First-principles data

| Crystal | Space group | Theory | Result |
|---|---|---|---|
| CrSc3C4 | Immm, No. 71 | r²SCAN+rVV10 | unit cell volume (16 atoms) 183.5 Å³ |
| AlPdLiF6 | P-31c, No. 163 | r²SCAN | unit cell volume (Z = 2) 195.7 Å³ |
| HgZnS2 | Pmn21, No. 31 | PBEsol | unit cell volume 185.5 Å³; number of formula units Z 2 |
| NiPdP | P-62m, No. 189 | TPSS | unit cell volume (Z = 3) 112.0 Å³ |
| ZnCd3Te2Se2 | Pc, No. 7 | r²SCAN | unit cell volume 482.4 Å³; number of formula units Z 2; volume per atom 30.15 Å³ |
| Sc3ZrN | R3m | r²SCAN | unit cell volume (hexagonal axes, 225 atoms) 4280 Å³ |
| Mg4NAsCl2 | I-4m2, No. 119 | PET-OMAD-S (machine-learned potential) | unit cell volume 281.1 Å³; number of formula units Z 2 |
| SiGe | R-3m, No. 166 | GFN1-xTB (tight binding) | unit cell volume (hexagonal axes) 276.4 Å³; number of formula units Z 6 |